First-principles data

1. CoNi2Ge (P4/mmm): DFT-LDA (remark: other calculations of this phase find no net moment) net moment per formula unit 0.69 μB
2. CuCo$_2$Ba (Cm): r²SCAN+rVV10 (remark: another spin order may be lower) net moment per formula unit 2.56 μB